Calculated properties

At the r2SCAN with HSE06 band edges level, the point defect F_O in Y₄Zr₃O₁₂ [P1̄] (Wyckoff 2i, at 0.31 0.07 0.94 in direct coordinates) shows a zero-phonon line (ZPL) for hole capture at q = 0 of 4.97 eV, a lattice relaxation energy for hole capture by the 0 charge state of 1.01 eV, an avg. phonon energy (h⁺ capture at q = 0) of 64 meV, a lower bound on the Huang–Rhys factor S for hole capture in charge state 0 of 15.7, a classical NMP hole-capture barrier (initial charge state 0) of 3.90 eV and an emission maximum assuming radiative hole capture by a center of charge 0 of 3.97 eV.

According to r2SCAN, Mg₂ZrAu₃ [P4/mmm] has a principal EFG component Vzz at the Mg site of 0.07 ×10²¹ V/m², a Mg quadrupolar asymmetry parameter ηQ of 0.00, a magnitude of the Mg quadrupole coupling constant of 0.333 MHz, a highest nuclear quadrupole resonance frequency of magnesium of 0.100 MHz, a principal EFG component Vzz at the Zr site of 1.26 ×10²¹ V/m² and a Zr quadrupolar asymmetry parameter ηQ of 0.00.

At the Boltzmann equation in the hybrid HSE06 level, ordered MgSn₀.₅Ge₀.₅N₂ [I4̄] (temperature: 300) shows a direction-averaged lattice thermal conductivity κ_lat at 300 K from the HSE06 phonon BTE of 48.76 W m⁻¹ K⁻¹, a HSE06 lattice thermal conductivity along the least conductive direction at 300 K of 47.3 W m⁻¹ K⁻¹, a κL,max/κL,min at 300 K (HSE06, BTE) of 1.09, a mean relative phonon linewidth at 300 K (BTE, HSE06) of 0.39 % and a HSE06 BTE fraction of phonon thermal conductivity arising from intermode tunneling at 300 K of 0.21 %.

According to r2SCAN, erbium oxyselenide [P3̄m1] (calculated at 300 K) has a phonon thermal conductivity (κph) of 15 W m⁻¹ K⁻¹, a lattice thermal conductivity κl in the absence of isotopic disorder of 16 W m⁻¹ K⁻¹, a lattice thermal conductivity of a polycrystal with 100 nm grains of 9.7 W m⁻¹ K⁻¹, a lattice contribution to the thermal diffusivity of 7.2 mm²/s, a ρc_v of 2.14 MJ/(m³ K) and a heat-capacity-weighted phonon–phonon linewidth in per cent of frequency of 0.98.